{"formula": "HgMn5Br12", "sg": "C2/m, no. 12", "xc": "HSE06", "bandgap calculated with spin–orbit coupling (SOC) [eV]": 3.10}
{"formula": "Nb3AsTe3", "sg": "P6_3/m, no. 176", "xc": "r2SCAN", "bandgap calculated with spin–orbit coupling (SOC) [eV]": 0.00}
{"formula": "ScRuSn2", "sg": "I4/mmm, no. 139", "xc": "r2SCAN", "bandgap calculated with spin–orbit coupling (SOC) [eV]": 0.00}
{"formula": "Zr2PtBe2", "sg": "P4/mbm, no. 127", "xc": "r2SCAN", "bandgap calculated with spin–orbit coupling (SOC) [eV]": 0.00}